Simulation summary

crystal & theory & remark & result & experiment \\
\hline
Fm-3m ScS(100) on F-43m ZnSe(100) & r²SCAN+rVV10 with HSE06 band edges & this method failed a lab check: a barrier's change between two metals on one substrate & electron injection barrier 0.216 eV; hole injection barrier 2.13 eV & - \\
film of Ru(0001) on BeO(11$\bar{2}$0) & r²SCAN+rVV10 with HSE06 band edges & - & electron injection barrier 5.32 eV & - \\
monolayer HfS2 on Re(10-10) & r²SCAN+rVV10 with HSE06 band edges & the sheet didn't stay whole; this method failed a lab check: a barrier's change between two contacts, against spectra & electron injection barrier 0.542 eV; hole injection barrier 1.511 eV & - \\
film of Sn(100) on Li$_{2}$SiO$_{3}$(100) & r²SCAN+rVV10 with HSE06 band edges & - & electron injection barrier 3.77 eV & - \\
interface between YPt$_{3}$ and GaAs(110) & r²SCAN with HSE06 band edges & this method failed its lab check & electron injection barrier 0.85 eV; hole injection barrier 0.38 eV & - \\
hexagonal BN(0001) covered by tetragonal ZrH$_{2}$(101) & r²SCAN+rVV10 with HSE06 band edges & this method failed a lab check: a barrier's change between two metals on one substrate & electron injection barrier 2.21 eV; hole injection barrier 3.31 eV & - \\
interface between HfW$_{2}$ and Ge(001) & r²SCAN with HSE06 band edges & this method failed its lab check & electron injection barrier 0.45 eV; hole injection barrier 0.21 eV & - \\
hexagonal AlN(11$\bar{2}$0) covered by tetragonal TiAl(101) & r²SCAN+rVV10 with HSE06 band edges & this method failed a lab check: a barrier's change between two metals on one substrate & electron injection barrier 2.65 eV; hole injection barrier 2.99 eV & - \\
interface between ErGa$_{3}$ and β-Ga$_{2}$O$_{3}$(100) & r²SCAN with HSE06 band edges & this method failed its lab check; 4f levels left out & electron injection barrier 0.14 eV; hole injection barrier 4.05 eV & - \\
interface between WSi$_{2}$ and InAlP$_{2}$(001) & r²SCAN with HSE06 band edges & this method failed a lab check: a barrier's change between two contacts on one III–V crystal; this method failed a lab check: a barrier's change between two nitrides or other such compounds on Si or Ge & electron injection barrier 1.12 eV; hole injection barrier 1.11 eV & - \\
trigonal InSiTe$_{3}$(0001) covered by hexagonal V$_{2}$AlC(0001) & r²SCAN+rVV10 with HSE06 band edges & this method failed a lab check: a barrier's change between two metals on one substrate & electron injection barrier 0.00 eV; hole injection barrier 0.87 eV & - \\
interface between YIr and CdS(000$\bar{1}$) & r²SCAN with HSE06 band edges & this method failed its lab check & electron injection barrier 0.48 eV; hole injection barrier 1.68 eV & - \\
film of Ni(001) on YF$_{3}$(010) & r²SCAN+rVV10 with HSE06 band edges & - & electron injection barrier 3.60 eV & - \\
amorphous Si0.8Hf0.2O1.45N0.36 on GaN & r²SCAN with hybrid band edges & a learned potential made the glass; this method failed a lab check: barrier for electrons & electron barrier height 3.427 eV & - \\
film of W(110) on AlF$_{3}$(01$\bar{1}$2) & r²SCAN+rVV10 with HSE06 band edges & - & electron injection barrier 2.33 eV & - \\
P4/mmm NbIr(100) on I-42d ZnSiAs2(110) & r²SCAN+rVV10 with HSE06 band edges & this method failed a lab check: a barrier's change between two metals on one substrate & electron injection barrier 1.13 eV; hole injection barrier 0.56 eV & - \\
monoclinic ZrS$_{3}$(001) covered by tetragonal Nb$_{5}$Se$_{4}$(110) & r²SCAN+rVV10 with HSE06 band edges & this method failed a lab check: a barrier's change between two metals on one substrate & electron injection barrier 0.268 eV; hole injection barrier 1.70 eV & - \\
hexagonal chromium aluminum carbide (0001) on a rhombohedral barium hexafluorostannate (11-20) substrate & r²SCAN+rVV10 with HSE06 band edges & this method failed a lab check: a barrier's change between two metals on one substrate & electron injection barrier 1.54 eV; hole injection barrier 6.21 eV & - \\
orthorhombic LiB$_{3}$O$_{5}$(100) covered by cubic CoSi$_{2}$(110) & r²SCAN+rVV10 with HSE06 band edges & this method failed a lab check: a barrier's change between two metals on one substrate & electron injection barrier 2.08 eV; hole injection barrier 6.34 eV & - \\
rhombohedral Y$_{6}$WO$_{12}$(10$\bar{1}$1) covered by rhombohedral PtCoO$_{2}$(0001) & r²SCAN+rVV10 with HSE06 band edges & this method failed a lab check: a barrier's change between two metals on one substrate & electron injection barrier 1.17 eV; hole injection barrier 3.25 eV & - \\
film of Zr(0001) on YF$_{3}$(001) & r²SCAN+rVV10 with HSE06 band edges & - & electron injection barrier 3.16 eV & - \\
interface between Co$_{2}$Si and SiGe(001) & r²SCAN with HSE06 band edges & - & electron injection barrier 0.63 eV; hole injection barrier 0.40 eV & - \\
Fm-3m Rh(100) on Pnma Ba3GeO(010) & r²SCAN+rVV10 with HSE06 band edges & this method failed a lab check: a barrier's change between two metals on one substrate & electron injection barrier 1.03 eV; hole injection barrier -0.454 eV & - \\
SiO$_{2}$(101) (P4$_{1}$2$_{1}$2) covered by cubic Ag(111) & r²SCAN+rVV10 with HSE06 band edges & this method failed a lab check: a barrier's change between two metals on one substrate & electron injection barrier 3.49 eV; hole injection barrier 4.06 eV & Ag on SiO2 (amorphous): Schottky barrier for electrons 4.2 eV (film) \\
tetragonal InGaP$_{2}$(100) [zincblende (110)] covered by cubic YPt$_{3}$(110) & r²SCAN+rVV10 with HSE06 band edges & this method failed a lab check: a barrier's change between two metals on one substrate & electron injection barrier 0.67 eV; hole injection barrier 1.11 eV & - \\
monoclinic TaON(11$\bar{1}$) covered by cubic HfN(100) & r²SCAN+rVV10 with HSE06 band edges & this method failed a lab check: a barrier's change between two metals on one substrate & electron injection barrier 0.13 eV; hole injection barrier 2.94 eV & - \\
interface between Os and InAlP$_{2}$(110) & r²SCAN with HSE06 band edges & this method failed a lab check: a barrier's change between two contacts on one III–V crystal; this method failed a lab check: a barrier's change between two nitrides or other such compounds on Si or Ge & electron injection barrier 0.806 eV; hole injection barrier 1.43 eV & - \\
Co2Si on AlN(000-1) & r²SCAN with HSE06 band edges & this method failed its lab check & electron injection barrier 3.25 eV; hole injection barrier 2.36 eV & - \\
film of TiN(001) on Li$_{3}$PO$_{4}$(010) & r²SCAN+rVV10 with HSE06 band edges & - & electron injection barrier 2.60 eV & - \\
film of Ag(111) on WO$_{3}$(010) & r²SCAN+rVV10 with HSE06 band edges & - & electron injection barrier 0.13 eV & - \\
TiN(001) on ZnTiO3(0001) (ilmenite structure) & r²SCAN+rVV10 with HSE06 band edges & - & electron injection barrier 0.87 eV & - \\
orthorhombic Sc$_{2}$Te$_{3}$(001) covered by hexagonal NbN(10$\bar{1}$0) & r²SCAN+rVV10 with HSE06 band edges & this method failed a lab check: a barrier's change between two metals on one substrate & electron injection barrier 0.79 eV; hole injection barrier -0.47 eV & - \\